Computed values

intermetallic LuPt₅ in Cmmm, orthorhombic
functional: r²SCAN with the coupling to phonons
Sommerfeld constant γ from r2SCAN: 22.84 mJ/(mol K²)

intermetallic WRu₃ in P6₃/mmc, hexagonal
functional: r²SCAN with the coupling to phonons
Sommerfeld constant γ from r2SCAN: 19.72 mJ/(mol K²)